DFT (PBEsol) gives the neutral point defect N$_{\mathrm{i}}$ in tetragonal VTaC$_{2}$ [P4/mmm] (32-atom supercell) a greatest distance moved by any host atom of 0.369 Å.
DFT (PBE) gives the neutral point defect Vac$_{\mathrm{O}}$ (next to 1 Al) in tetragonal AlHf$_{2}$VO$_{8}$ [I$\bar{4}$] (24-atom supercell) a greatest distance moved by any host atom of 0.715 Å.
DFT (PBE) predicts that the neutral point defect V$_{\mathrm{N}}$ (next to 1 Al) in monoclinic In$_{2}$GaAlN$_{4}$ [Pm] (32-atom supercell) has a greatest distance moved by any host atom of 0.226 Å.
DFT (PBEsol) predicts that the neutral point defect O$_{\mathrm{i}}$ in trigonal Al$_{2}$Cu [P$\bar{3}$m1] (27-atom supercell) has a greatest distance moved by any host atom of 0.460 Å.